PdGeS<sub>3</sub> in C2/m, #12, antisite Ge on the S sublattice, crystallographic site 4i, (x, y, z) = (0.42, 0, 0.71) by r2SCAN+rVV10 with HSE06 band edges (remark: further charges may be stable) → trap level E<sub>t</sub> − E<sub>v</sub> (+/2+) 0.62 eV, trap depth E<sub>c</sub> − E<sub>t</sub> (+/2+) 1.60 eV, trap level E<sub>t</sub> − E<sub>v</sub> (0/+) 0.70 eV, trap depth E<sub>c</sub> − E<sub>t</sub> (0/+) 1.53 eV, trap level E<sub>t</sub> − E<sub>v</sub> (-/0) 1.65 eV, trap depth E<sub>c</sub> − E<sub>t</sub> (-/0) 0.57 eV
amorphous ZrSiO4, interstitial Na, mean over sites by HSE06 (remark: this method failed its lab check; a learned potential made the glass; the carrier often lies away from the defect) → trap level E<sub>t</sub> − E<sub>v</sub> (0/+) 4.76 eV, trap depth E<sub>c</sub> − E<sub>t</sub> (0/+) 0.81 eV
anatase titania in I4<sub>1</sub>/amd, #141, substitutional Y impurity at the Ti site by r2SCAN → trap level E<sub>t</sub> − E<sub>v</sub> (-/0) 0.26 eV
Ta2PdS6 in C2/m, W on Ta's site by r2SCAN+rVV10 with HSE06 band edges → trap level E<sub>t</sub> − E<sub>v</sub> (0/+) 0.26 eV, trap depth E<sub>c</sub> − E<sub>t</sub> (0/+) 0.05 eV